Task: estimate the r²SCAN+rVV10 result for La4 N2 O3 (C2/m).
Answer: conventional cell volume 344.2 Å³ and number of formula units Z 2

Q: What does PET-OMAD-S (machine-learned potential) give for Au5 Cu1 (P4/mmm)?
A: The conventional cell volume is 96.15 Å³, the number of formula units Z is 1 and the volume per atom is 16.03 Å³.

Q: What does LDA give for Ir1 V5 (Cmmm)?
A: The conventional cell volume (Z = 2) is 152.7 Å³.

Task: estimate the r²SCAN result for Eu1 In2 Pd1 (Cmcm).
Answer: conventional cell volume (Z = 4) 377.0 Å³

Q: What does MACE-MPA-0 (machine-learned potential) give for ZrTaP (P-62m)?
A: The conventional cell volume is 151.6 Å³, the number of atoms in the cell is 9 and the volume per atom is 16.85 Å³.

Task: estimate the r²SCAN+rVV10 result for In1 Na1 Sb2 (P-421m).
Answer: conventional cell volume 282.7 Å³ and number of atoms in the cell 8

Task: estimate the vdW-DF2 result for Zr2AlN (R3m).
Answer: conventional cell volume (hexagonal axes) 210.0 Å³ and number of atoms in the cell 12

Task: estimate the r²SCAN result for CsScHf2O6 (Imm2).
Answer: conventional cell volume (40 atoms) 674.8 Å³

Task: estimate the GGA-PBEsol result for ScIn5Y2N8 (Pm).
Answer: conventional cell volume 205.4 Å³, number of formula units Z 1 and volume per atom 12.84 Å³

Q: What does GGA-PBE give for Cs2 Pt1 (P63/mmc)?
A: The conventional cell volume (Z = 2) is 244.0 Å³.

Task: estimate the r²SCAN+rVV10 result for C12H10O2 (P21/c).
Answer: conventional cell volume (48 atoms) 464.6 Å³

Task: estimate the r²SCAN result for SmBN2 (R-3m).
Answer: conventional cell volume (hexagonal axes, Z = 3) 182.5 Å³

Task: estimate the MACE-MPA-0+D3(BJ) (machine-learned potential) result for UO2Br (Cmcm).
Answer: conventional cell volume 330.5 Å³ and number of formula units Z 4

Q: What does GGA-PBEsol give for Ag4 Au1 La2 Pd1 (P1)?
A: The conventional cell volume is 164.9 Å³ and the number of formula units Z is 1.

Task: estimate the HSE06+D3(BJ) result for octafluoronaphthalene (C10F8).
Answer: conventional cell volume (36 atoms) 460.1 Å³ and volume per atom 12.78 Å³

Task: estimate the PET-OMAD-S (machine-learned potential) result for NbAl7 (P2/m).
Answer: conventional cell volume 129.2 Å³ and number of formula units Z 1

Task: estimate the LDA result for WC-type VN.
Answer: conventional cell volume (Z = 1) 16.36 Å³

Q: What does r²SCAN give for Be3 Ca1 Ru2 (P6/mmm)?
A: The conventional cell volume is 80.94 Å³, the number of formula units Z is 1 and the volume per atom is 13.49 Å³.

Task: estimate the MACE-MPA-0 (machine-learned potential) result for Ge1 H1 V1 (P-6m2) (remark: doubtful: it relaxed to a cell whose proportions differ from the given one's by over 8%).
Answer: conventional cell volume (Z = 1) 31.67 Å³

Task: estimate the LDA result for In2Al5As4Bi3 (R3m).
Answer: conventional cell volume (hexagonal axes, Z = 3) 1144 Å³ and volume per atom 27.25 Å³

Q: What does HISS give for VRuCu2 (P4/mmm)?
A: The conventional cell volume is 49.24 Å³ and the number of atoms in the cell is 4.

Q: What does GGA-PBEsol give for C1 Mo2 (Fd-3m)?
A: The conventional cell volume is 582.1 Å³ and the number of atoms in the cell is 48.

Q: What does GGA-PBEsol give for Na7Lu8PdS16 (R3m)?
A: The conventional cell volume (hexagonal axes) is 2021 Å³ and the number of formula units Z is 3.

Q: What does GGA-PBE give for Ni2O3 (R-3c)?
A: The conventional cell volume (hexagonal axes, 30 atoms) is 274.2 Å³.

Q: What does GGA-PBEsol give for KFeZr2O6 (Amm2) (remark: not the ground state)?
A: The conventional cell volume is 279.1 Å³ and the number of atoms in the cell is 20.

Task: estimate the r²SCAN+rVV10 result for Sn1 Yb1 Zn1 (P63mc).
Answer: conventional cell volume 133.9 Å³ and number of atoms in the cell 6

Q: What does HSE give for Al1 Ga1 Pt2 (P4/mmm)?
A: The conventional cell volume is 58.42 Å³ and the number of formula units Z is 1.

Task: estimate the r²SCAN result for CsCl-type RuAl.
Answer: conventional cell volume 26.54 Å³ and number of formula units Z 1

Task: estimate the r²SCAN result for Ni7 Te4 (Immm).
Answer: conventional cell volume 370.7 Å³ and number of formula units Z 2

Task: estimate the r²SCAN+rVV10 result for Al1 Mg2 Nb1 O6 (R3).
Answer: conventional cell volume (hexagonal axes) 299.8 Å³ and number of formula units Z 3

Task: estimate the r²SCAN result for Ba2 Ge2 Ni1 O7 (P-421m).
Answer: conventional cell volume 391.1 Å³ and number of atoms in the cell 24

Task: estimate the r²SCAN result for Ga2 N3 Si1 (P-3m1).
Answer: conventional cell volume (Z = 2) 139.1 Å³